With PBEsol+DMFT, we obtain for LaTiNO2 in I212121 a calculated VBM–CBM gap of 1.97 eV.

With r²SCAN, we obtain for TiCrC in P-62m a calculated VBM–CBM gap of 0.00 eV.